Formula & Symmetry & Functional & Largest on-site spin moment (sphere-integrated) [μ_B] \\
\hline
Sc$_{3}$CoCu & Fmmm, #69 & r2SCAN & 0.24 \\